When rhombohedral HfNbS6Sn in No. 146 is calculated with r2SCAN+D3(BJ), the lowest optical phonon frequency at Γ (imaginary shown as negative) is 48.67 1/cm.
We ran DFT (LDA) on rhombohedral GeN2Zn in No. 166 and found that its lowest optical phonon frequency at Γ (imaginary shown as negative) is 124.5 1/cm.
When tetragonal GeHg2P4Si in No. 82 is calculated with PET-OMat-S (machine-learned potential), the lowest optical phonon frequency at Γ (imaginary shown as negative) is 42.68 1/cm.
We ran DFT-PBEsol on rhombohedral La2O6PtZn in No. 148 and found that its lowest optical phonon frequency at Γ (imaginary shown as negative) is 45.05 1/cm.
We ran PET-OMAD-S (machine-learned potential) on orthorhombic As4Ca3Pd in No. 71 and found that its lowest optical phonon frequency at Γ (imaginary shown as negative) is 21.95 1/cm.
When rhombohedral CCsO3 in No. 167 is calculated with DFT (LDA), the lowest optical phonon frequency at Γ (imaginary shown as negative) is -28.87 1/cm.
We ran GFN1-xTB (tight binding) on cubic C4V3Zr in No. 221 and found that its lowest optical phonon frequency at Γ (imaginary shown as negative) is 144.5 1/cm.
When tetragonal C4Nb3Zr in No. 139 is calculated with SevenNet-l3i5 (machine-learned potential), the lowest optical phonon frequency at Γ (imaginary shown as negative) is 136.2 1/cm.
When tetragonal AuOSc in No. 129 is calculated with DFT-PBEsol, the lowest optical phonon frequency at Γ (imaginary shown as negative) is 54.26 1/cm.
We ran DFT-HSE06 on hexagonal AlGa4Sr in No. 191 and found that its lowest optical phonon frequency at Γ (imaginary shown as negative) is 61.07 1/cm.
We ran DFT-r2SCAN on PbSi3CGe3 in Pmm2 (+2.4% biaxial strain in the (100) plane) and found that its lowest optical phonon frequency at Γ (imaginary shown as negative) is 79.10 1/cm.
When tetragonal Bi3IO4 in No. 123 is calculated with vdW-DF3-opt2, the lowest optical phonon frequency at Γ (imaginary shown as negative) is 54.95 1/cm.
We ran DFT-r2SCAN on tetragonal AuIr4PdZn6 in No. 139 (under uniaxial strain of -1% in the [001] direction) and found that its lowest optical phonon frequency at Γ (imaginary shown as negative) is 68.72 1/cm.
We ran DFT-PBEsol on half-Heusler YNiBi in F-43m and found that its lowest optical phonon frequency at Γ (imaginary shown as negative) is 152.6 1/cm, its isotropic average of the lattice thermal conductivity tensor at 300 K is 8.492 W/m-K and its Tr(κ_L)/3 at 300 K with zero isotopic mass variance is 8.583 W/m-K.
In the lab, unstrained BN (cubic, F-43m) shows a thermal conductivity of 6 W/(cm K), or 600 W/(m K) (300 K). In the lab, unstrained BN (zinc blende, F-43m) shows a thermal conductivity of 7.4 W/(cm K), or 740 W/(m K) (300 K, highest experimentally achieved). In the lab, unstrained BN (zincblende, F-43m) shows a thermal conductivity of 7.4 W/(cm K). We ran DFT-PBEsol on BN in F-43m (+1% biaxial strain in the (111) plane) and found that its lowest optical phonon frequency at Γ (imaginary shown as negative) is 1013 1/cm, its isotropic average of the lattice thermal conductivity tensor at 300 K is 778.5 W/m-K, its κ_lat ⊥ c at 300 K is 768.0 W/m-K, its lattice contribution to the c-axis thermal conductivity at 300 K is 799.7 W/m-K and its Tr(κ_L)/3 at 300 K with zero isotopic mass variance is 1634 W/m-K.
Measurements on Mg2GeO4 (spinel, Fd-3m) find a refractive index of 1.768 (at 589 nm). When Mg2GeO4 in Fddd is calculated with DFT-PBEsol, the lowest optical phonon frequency at Γ (imaginary shown as negative) is 27.05 1/cm, the ⟨ε_∞⟩ is 3.353 and the mean long-wavelength refractive index is 1.831.